Computed values

We ran r2SCAN on RhPd₈Zn₂ (C2/m) and found that its formation energy per atom is -0.22 eV per atom.

We ran PBEsol on Sr₇Mg₁₆RhP₁₆ (Cm) and found that its formation energy per atom is -0.85 eV per atom.

When CsNaI₂O₆ (Pm) is calculated with HSE06, the formation energy per atom is -0.89 eV per atom.

We ran r2SCAN on CaYAu₂In₄ (Amm2) and found that its formation energy per atom is -0.64 eV per atom.

When TaRhNi (P6₃/mmc) is calculated with r2SCAN, the formation energy per atom is -0.44 eV per atom.

When SrCa3Pt (Cmmm) is calculated with r2SCAN, the formation energy per atom is -0.49 eV per atom.

We ran HSE06 on CsPo (P6₃/mmc) (remark: doubtful: it includes the strain energy of another functional's geometry) and found that its formation energy per atom is -0.89 eV per atom.

When VOF (P1) is calculated with HSE06, the formation energy per atom is -2.99 eV per atom.

We ran r2SCAN on Pd₂Pt₃In₂ (C2/m) and found that its formation energy per atom is -0.42 eV per atom.

When Rb₅Rh₂O₆ (C2/c) is calculated with r2SCAN, the formation energy per atom is -1.24 eV per atom.

When IrGe2 (Pnnm) is calculated with GAM, the formation energy per atom is -0.06 eV per atom.

When SrCd2Br6 (C2/m) is calculated with r2SCAN+rVV10, the formation energy per atom is -1.40 eV per atom.

We ran r2SCAN on InGaY₂N₄ (R3m) and found that its formation energy per atom is -0.90 eV per atom.

When Rh2Pt6Sn (P42/mnm) is calculated with r2SCAN, the formation energy per atom is -0.17 eV per atom.

We ran r2SCAN on Mo2Rh6Pt (Fmmm) and found that its formation energy per atom is -0.18 eV per atom.

When Sc₂Ni₂Zn₃ (C2/m) is calculated with r2SCAN, the formation energy per atom is -0.45 eV per atom.

When Hg3AsS4Cl (P63mc) is calculated with BEEF-vdW, the formation energy per atom is -0.18 eV per atom.

We ran BEEF-vdW on Th2Se5 (Pbcn) and found that its formation energy per atom is -1.54 eV per atom.

When SrCa₁₂Ag₆ (Im3̄) is calculated with r2SCAN, the formation energy per atom is -0.15 eV per atom.

When Tl₂BiP₂S₇ (C2/c) is calculated with revPBE+D3 (remark: D3 may have made this false; it relaxed far from the starting structure), the formation energy per atom is -0.47 eV per atom.

We ran HSE06 on SnGe₂ (I4₁/amd) (remark: doubtful: it includes the strain energy of another functional's geometry) and found that its formation energy per atom is 0.06 eV per atom.

We ran r2SCAN on Ag₁₅Cd₄O₂₀ (P4/m) and found that its formation energy per atom is -0.28 eV per atom.

We ran r2SCAN on Ag₆Ga (R3̄) and found that its formation energy per atom is 0.02 eV per atom.

We ran r2SCAN on CdRh₂In (Fm3̄m) and found that its formation energy per atom is -0.39 eV per atom.